Calculated properties

According to r2SCAN+U+rVV10, Cl3 Fr1 Ni1 (P6_3/mmc, no. 194) has a total magnetic moment per formula unit of 0.00 μB. According to DFT-PBE, B6 Li3 Ni8 (C222, no. 21) has a total spin moment of 0.00 μB per formula unit.